Simulation summary

CsTmZrSe4 in P-1 was studied in HSE06 hybrid DFT (remark: 4f levels left out), where its calculated minimum vertical gap between the valence and conduction bands equals 1.99 eV.
ClCrMoO4 in C2/m was studied in HSE06 hybrid DFT, where its calculated minimum vertical gap between the valence and conduction bands equals 3.87 eV.
KP2Pa in R-3m was studied in r²SCAN+rVV10, where its calculated minimum vertical gap between the valence and conduction bands equals 1.52 eV and its calculated E_gap with SO coupling equals 1.36 eV.
Within HSE06 hybrid DFT, kamchatkite ClCu3KO9S2 in Pnma is found to have a calculated minimum vertical gap between the valence and conduction bands of 3.64 eV.
Within HSE06 hybrid DFT, Br2ClGd in C2/m is found to have a calculated minimum vertical gap between the valence and conduction bands of 5.06 eV.
Within HSE06 hybrid DFT, Ag2CdSSnTe3 in Cm is found to have a calculated minimum vertical gap between the valence and conduction bands of 0.66 eV, a calculated E_gap with SO coupling of 0.53 eV and a calculated SOC-corrected minimum direct gap of 0.55 eV.
Within HSE06 hybrid DFT, MgPaRb2Se4 in P2/m is found to have a calculated minimum vertical gap between the valence and conduction bands of 2.06 eV.
Na3LiTh2Te6 in C2/m was studied in r²SCAN+rVV10, where its calculated minimum vertical gap between the valence and conduction bands equals 1.93 eV and its calculated E_gap with SO coupling equals 1.74 eV.
NaSScSe in R3m was studied in r2SCAN meta-GGA, where its calculated minimum vertical gap between the valence and conduction bands equals 2.44 eV.
Within HSE06 hybrid DFT, As2KO7Rh in P-1 is found to have a calculated minimum vertical gap between the valence and conduction bands of 3.51 eV and a calculated E_gap with SO coupling of 3.44 eV.
Within r²SCAN+rVV10, Cs3NdPm2S6 in C2/m (remark: 4f levels left out) is found to have a calculated minimum vertical gap between the valence and conduction bands of 2.65 eV.
Within r²SCAN+rVV10, GeO in I4/m is found to have a calculated minimum vertical gap between the valence and conduction bands of 2.04 eV.